CaSrSe4 (space group P4/nbm, No. 125) was studied in hybrid DFT (HSE06), where its unit-cell volume equals 313.7 Å³, its number of formula units Z equals 2 and its volume per atom equals 26.14 Å³.
PtS2 (space group P-3m1, No. 164) was studied in PBE+D3(BJ), where its unit-cell volume (Z = 1) equals 51.75 Å³.